Computed values

With r2SCAN, we obtain for KInSi (space group P-6m2) an average volume per atom of 31.5 Å3/atom.